DFT results

compound; symmetry; system; method; remark; magnetic moment [μB per atom]
Cr₂Mn₃H₅; P4/m; -; DFT (r2SCAN); -; 0.00
Gd(IO₃)₃ (gadolinium iodate); P2₁/c; -; DFT (r2SCAN); -; 0.54
MnCo; Pm-3m; -; DFT (r2SCAN); -; 2.02
Sc2V2O7; C2/m; -; DFT (PBEsol); -; 0.18
Nb₄W₅; Im-3m; -; DFT (r2SCAN); -; 0.00
RbPu₃Br₈; Pm-3m; -; r2SCAN+rVV10; -; 1.42
KCoCl₃; -; thin film exposing the (10-10) face, around 12 Å in thickness, indices relative to the ordered structure's axes, outermost K exchanged for Na; DFT (PBEsol); -; 0.60
2H delafossite silver cobalt oxide; -; -; r2SCAN+U; -; 0.00
NiPt₁₂In₃; P4/mmm; -; DFT (r2SCAN); -; 0.00
TiFe₃Al₂; P4/mmm; -; WC; -; 0.22
CrNi7; P4/mmm; -; DFT (r2SCAN); -; 0.11
Ba₂SrRuSe₆; R-3; -; sX-LDA; -; 0.39
Y2Ru3Ge; R-3m; -; DFT (r2SCAN); the magnetic order is undecided; 0.34
Sc₂CoNiIn₄; Amm2; -; DFT (r2SCAN); -; 0.00
Ce₂AuP₂O; P-1; -; DFT (r2SCAN); -; 0.33
MnNi₅ (010) surface; Cmmm; t_film = 15.7 Å; DFT (PBEsol); -; 0.95
Ni3Pt4Cu; P4/mmm; -; LDA+SOC; -; 0.27
Ag16PtIn15Te24Se8; P1; -; r2SCAN+rVV10; -; 0.00
Zr₅O₂S₈; C2/m; -; r2SCAN+rVV10; -; 0.00
HfMoFe4; F-43m; -; DFT (r2SCAN); -; 1.62
CaV₂O₄; P-1; -; r2SCAN+U; -; 0.00
Cs₂ZnSnTe₄; I-42m; -; hybrid DFT (HSE06); -; 0.00
U₂O(PO₄)₂ (diuranium oxide phosphate); Cmce; -; r2SCAN+U; -; 0.00
BiInO₂; P6₃/mmc; -; r2SCAN+rVV10; -; 0.00